Crystal; Space group; Case; Functional; Result
Rh₂AuBi₂; P4/mbm; -; r²SCAN; "absorptive part of the interband relative permittivity at 3 eV 19; absorptive part of the interband relative permittivity at 5 eV 9.5"
BaV₃O₈; P2₁/m; -; r2SCAN+U; "shear elastic modulus 32.9 GPa; Young's modulus 85.7 GPa; Poisson's ratio 0.30; calculated density 4.29 g/cm³; inverse volume compressibility 68.1 GPa; AU 1.8"
Tl₂HfW₃O₁₂; R3̄m; -; r²SCAN; "per-atom electron population of the occupied Tl(6s) states 1.9; occupied Tl 6s band centre relative to the VBM -2.68 eV; per-atom electron population of the occupied Tl(6p) states 0.4; occupied Tl 6p band centre relative to the VBM -2.30 eV; per-atom electron population of the occupied Hf(5d) states 1.7; occupied Hf 5d band centre relative to the VBM -2.84 eV"
Gd₂O₂(CO₃); Cmcm; (110) slab; r²SCAN; surface formation energy 0.65 J/m^2
PdPbF₆; R3̄; -; r²SCAN; "lowest zone-centre optic mode frequency (negative when imaginary) 86.92 cm^-1; relative permittivity εr (electronic contribution, averaged over directions) 3.506; static refractive index n(0) averaged over directions 1.873"
ordered Mg₀.₈Zn₀.₂Cu; P4/mmm; -; r²SCAN; "absorptive part of the interband relative permittivity at 3 eV 6.1; absorptive part of the interband relative permittivity at 5 eV 3.4"
Ba3Rh2O9; R-3c; at 300 K; r²SCAN; "upper cut-off frequency enclosing 50% of the integrated spectral thermal conductivity κ(ω) for 100 nm grains 57 cm^-1; upper cut-off frequency enclosing 90% of the integrated spectral thermal conductivity κ(ω) for 100 nm grains 228 cm^-1"
FeMn₂S₄; Cm; neutral sulfur-site vacancy (site 3 of 3), 28-atom host supercell; GGA-PBEsol; "density of states N(E) averaged over approximately EF ± 0.4 eV 0.748 states/eV per atom; electron spin polarization in an energy window around EF 8.81 %; cell spin magnetic moment 4.168 μ_B; maximum local spin moment 3.797 μ_B"